DFT results

ensemble Monte Carlo (on r2SCAN's valleys corrected by HSE06) gives zinc-blende GaP [F-43m] a drift velocity of electrons at 100 kV/cm of 0.97 10⁷ cm/s.